Simulation summary

Crystal; Space group; Case; Functional; Remark; Result
BCl₂CsO₃Zn₂; R32, rhombohedral; holes; r2SCAN + SOC; -; "peak relaxation-time-normalized power factor at 300 K 12 ×10¹⁰ W/(m K² s); peak relaxation-time-normalized power factor at 600 K 19 ×10¹⁰ W/(m K² s); peak relaxation-time-normalized power factor at 900 K 21 ×10¹⁰ W/(m K² s)"
S₂SeSr₃; Immm, orthorhombic; holes; HSE06 + SOC; -; maximum PF/τ at 600 K with a Seebeck coefficient of at least 100 μV/K in magnitude 22 ×10¹⁰ W/(m K² s)
Y2Ag2Te3Se; Cm; electrons; r2SCAN + SOC; The undoped crystal's own electrons and holes change the coefficient by 10 μV/K or more up to 10¹⁸ per cm³ at 900 K, and the second set's often at heavier doping and lower temperature too. Those values hang on the gap, and on giving electrons and holes the same relaxation time. r2SCAN usually makes a gap too narrow. HSE06 gives these bands a gap of 1.23 eV; maximum PF/τ at 600 K with a Seebeck coefficient of at least 100 μV/K in magnitude 17 ×10¹⁰ W/(m K² s)
Se₃Ti; P2₁/m, monoclinic; holes; HSE06 + SOC; -; "peak relaxation-time-normalized power factor at 300 K 5.6 ×10¹⁰ W/(m K² s); peak relaxation-time-normalized power factor at 600 K 17 ×10¹⁰ W/(m K² s); peak relaxation-time-normalized power factor at 900 K 31 ×10¹⁰ W/(m K² s)"